DFT results

Task: estimate the HSE result for SrTh(BO₃)₂ (No. 31) (remark: without LO-TO splitting).
Answer: highest zone-center phonon 1433 cm-1

Task: estimate the r²SCAN result for the (110) surface of La3Co2B2N3 (I4/mmm) (ending in half a plane of Co over La3B2N3).
Answer: surface energy 1.15 J/m2